DFT results

According to HSE06, rhombohedral Mg$_{2}$Sc$_{3}$MnS$_{8}$ in R-3m (P = 3 GPa) has a theoretical VBM–CBM gap of 0.0 eV.
According to r²SCAN+rVV10, LaTe3S in P21/m (no spin) has an E$_{f}$ of -1.2 eV per atom.